When ZnGa2Te2S2 (P1) is calculated with r2SCAN+rVV10 shifted to the HSE06 gap, the calculated onset above band gap is 0.13 eV, the onset of direct absorption at 10 per μm is 2.98 eV, the direct absorption at 589 nm is 0.00 per μm and the efficiency of an ideal solar cell 0.5 μm thick by direct absorption is 12.2 %.
When KLi2(OH)3 (P2_1/m) is calculated with DFT-HSE06, the electronic permittivity is 2.35, the refractive index is 1.53, the birefringence is 0.028, the reflectance below the gap is 0.044 and the electronic polarisability is 6.14 Å³ per formula unit.
When a neutral Al monovacancy (VAl) in monoclinic Y4Al2O9 (Wyckoff 4e, x = 0.46, y = 0.17, z = 0.12, aluminum-rich growth conditions) is calculated with DFT-r2SCAN, the unrelaxed formation energy is 13.17 eV and the change of net moment is 1 μB.
When CrCo2Ru (P4/mmm) is calculated with DFT-r2SCAN, the Curie temperature is 1790 K, the mean field temperature is 2100 K and the magnon bandwidth is 711 meV.
When SrYGe3 (Cmcm) is calculated with DFT-r2SCAN, the nearest neighbours (Ge–Ge) is 2.47 Å, the nearest neighbours (Y–Ge) is 2.93 Å and the nearest neighbours (Sr–Ge) is 3.29 Å.
We ran r2SCAN+rVV10 with HSE06 band edges on P-4m2 AlInP2(001) [zincblende (100)] on P212121 BaGeO3(001) and found that its valence offset (film less substrate) is 3.12 eV and its conduction offset (film less substrate) is -0.203 eV.
When free carriers (electrons) in RbHoS2 (R-3m) is calculated with r2SCAN + SOC, the Seebeck coefficient at 600 K (doping 1e+18 per cm³) is -621 μV/K, the Seebeck coefficient at 600 K (doping 1e+19 per cm³) is -423 μV/K, the Seebeck coefficient at 600 K (doping 1e+20 per cm³) is -231 μV/K and the Seebeck coefficient at 600 K (doping 1e+21 per cm³) is -81 μV/K.
We ran DFT-r2SCAN on CoAs (P63/mmc) and found that its wavelength (dip in reflectance) is 410 nm and its reflectance (dip in reflectance) is 32 %.
When CuGa2Te4 (Aem2) is calculated with DFT-PBEsol, the density of states within about 0.4 eV of the Fermi level is 0.423 states/eV per atom and the energy relative to the I-42m order is 2.937 meV/atom.
We ran r2SCAN+U on MgFeF6 (P-1) (300 K) and found that its lattice thermal conductivity is 4.5 W/(m K), its isotopically pure lattice thermal conductivity is 4.5 W/(m K), its lattice thermal conductivity in 100 nm grains is 3.8 W/(m K), its lattice thermal diffusivity is 1.6 mm²/s, its isochoric heat capacity is 2.84 MJ/(m³ K) and its heat capacity weighted anharmonic linewidth percent of frequency is 3.9.
We ran r2SCAN+U on Mn4Os2O9 (P-3c1) and found that its bulk modulus is 153 GPa.
When RbCoCrF6 (C2/m) is calculated with r2SCAN+U (remark: has imaginary modes; without LO-TO splitting), the highest zone-center phonon frequency is 614 cm⁻¹.